Computed values

AmAt<sub>2</sub>·2H<sub>2</sub>O (C2/c) / r2SCAN meta-GGA / energy above hull: 26 meV/atom / density: 7.08 g/cm³ / formation energy with spin-orbit coupling: -1.090 eV/atom
CuGaSi<sub>2</sub>P<sub>4</sub> (I-42m) / HSE06+D3 / calculated least direct gap: 1.26 eV / calculated band gap with spin-orbit coupling: 1.17 eV / density: 3.65 g/cm³ / energy above competing phases: 36 meV/atom
Ta12WO33 (C2), holes / r²SCAN+SOC (remark: The holes are so heavy that they may hop rather than move in bands, which the calculation assumes) / highest power factor over relaxation time (300 K): 3.1 ×10¹⁰ W/(m K² s) / highest power factor over relaxation time (600 K): 4.5 ×10¹⁰ W/(m K² s) / highest power factor over relaxation time (900 K): 5.2 ×10¹⁰ W/(m K² s)
NbMn<sub>2</sub>Te<sub>6</sub> (C2/m), -0.8% (010) biaxial strain / HSEsol / largest spin moment on one atom: 3.919 μB